Simulation summary

With r2SCAN+U+rVV10, we obtain for NiBa2F6 (No. 139) a net moment per formula unit of 0.00 μB.
With r²SCAN, we obtain for AgPt (No. 187) a net magnetic moment per f.u. of 0.00 Bohr magnetons.
Calculations on Fe2AlSb (P21) with r2SCAN+rVV10 yield a net magnetic moment per f.u. of 0.00 Bohr magnetons.
Calculations on NiBa3O4 (No. 167) with HSE06 yield a total magnetic moment of 2.0 μB/formula unit.
With r2SCAN+U, we obtain for NiLi2Na2F6 (No. 162) a net magnetisation of 2.00 μB per formula unit.
With r2SCAN+rVV10, we obtain for TlAgAsTe2 (P21/c) a net moment per formula unit of 0.00 μB.
With r2SCANh, we obtain for V3Ca5O13 (No. 176) a magnetic moment of 0.00 μB/formula unit.
With HSE06, we obtain for KF3 (R-3m) a magnetic moment per formula unit of 0.00 μB.
Calculations on Pd3Mn (No. 194) with vdW-DF2 yield a total spin moment of 4.82 μB per formula unit.
Calculations on ZrTiB4 (P6/mmm) with r²SCAN yield a net magnetic moment of 0.00 μB per formula unit.
With r²SCAN, we obtain for CrTaB4 (No. 191) (remark: other calculations of this phase find no net moment) a net magnetisation of 2.25 μB per formula unit.
Calculations on Fe2Zr4As3 (No. 38) with PBEsol (remark: another spin order may be lower) yield a magnetic moment of 2.73 μB per formula unit.